Calculated properties

Q: What does a learned potential give for a-Ga$_9$As$_{49}$Te$_{10.1}$Se$_{31.9}$ (at.%)?
A: The density is 4.654 g/cm³, the number density is 34.581 atoms/nm³ and the mean coordination is 2.744.

Q: What does r2SCAN give for Zr$_4$FeN$_2$ [Cmcm]?
A: The formation energy is -1.16 eV per atom.

Task: estimate the rVV10 result for bromine monochloride (BrCl) [Cmcm] ((100)-plane biaxial strain: +0.5%) (remark: doubtful: it relaxed to a cell whose proportions differ from the given one's by over 8%).
Answer: lowest optical phonon at the zone centre (negative if imaginary) 46.07 cm⁻¹

Task: estimate the r²SCAN+rVV10 shifted to the HSE06 gap result for CsAu$_2$As [Cmcm].
Answer: theoretical onset above band gap 0.17 eV, onset of direct absorption at 10 per μm 1.95 eV and efficiency of an ideal solar cell 0.5 μm thick by direct absorption 25.6 %

Q: What does r2SCAN give for Sr$_5$AuZn$_2$ [I4/mcm]?
A: The width of hyperbolic range is 0.00 eV and the mean interband ε2 from 800 to 2500 nm is 35.

Task: estimate the r2SCAN result for SrMgAuGa$_2$ [Imm2].
Answer: interband ε2 (0.5 eV) 39, interband ε2 (0.75 eV) 18, interband ε2 (1 eV) 19, interband ε2 (1.25 eV) 15, interband ε2 (1.5 eV) 18 and interband ε2 (2 eV) 22

Q: What does r2SCAN give for a neutral tantalum vacancy (V$_\text{Ta}$) in tantalum nitride (TaN) [I4$_1$md] (calculated in a cell of 36 atoms)?
A: The mean outward shift of the defect site's first shell of neighbours is 0.100 Å and the largest shift of a host atom is 0.109 Å.

Task: estimate the r2SCAN result for CaLa$_3$Al$_2$ [Pmc2$_1$].
Answer: volume 30.6 Å³ per atom

Task: estimate the r²SCAN+U result for ZnCoO3 [P-1].
Answer: quadrupole coupling size (Co) 157 MHz and highest NQR line (Co) 33.6 MHz

Task: estimate the r²SCAN+rVV10 result for LaBiSe [P4/nmm].
Answer: unscreened plasma energy of free electrons 5.08 eV, least unscreened plasma energy over polarisations 0.42 eV, sunlight absorbed by an opaque piece 45 %, daylight through a 10 nm film 54 % and mean interband ε2 from 800 to 2500 nm 7.0

Task: estimate the r2SCAN result for Sr$_2$MgIn$_3$Sn$_4$ [P$\bar{4}$m2].
Answer: mean interband ε2 from 800 to 2500 nm 19

Task: estimate the DD-RSH-CAM result for N substituting for O in MgHOF [Pnma] (1 in 8).
Answer: theoretical widest gap near the Fermi level 6.566 eV, theoretical gap between filled and empty levels 6.566 eV, net spin moment of the cell 1 μB and largest spin moment on one atom 0.612 μB

Q: What does r²SCAN+rVV10 give for HfWS2Te2 [P3m1]?
A: The lowest optical phonon at the zone centre (negative if imaginary) is 20.07 cm⁻¹.

Task: estimate the r2SCAN result for tetragonal zinc orthotitanate.
Answer: energy above hull 13 meV/atom, cohesive energy 5.07 eV/atom and density 5.34 g/cm³
When Zn2TiO4 (spinel, Fd-3m) is measured, the density is 5.32 g/cm³ (X-ray density).

Q: What does r2SCAN give for ZrIr6Al5 [Cmmm]?
A: The plasma frequency is 4.62 eV, the rms Fermi velocity is 7.00 ×10⁵ m/s, the resistivity times mean free path is 16.6 ×10⁻¹⁶ Ω m², the lowest plasma frequency is 3.33 eV, the highest plasma frequency is 6.27 eV and the resistivity times mean free path along best axis is 8.56 ×10⁻¹⁶ Ω m².

Task: estimate the r2SCAN result for phosphorus oxynitride (PON) [I2$_1$2$_1$2$_1$] (remark: signs depend on the cell's orientation).
Answer: second-harmonic coefficient (d14) -2.45 pm/V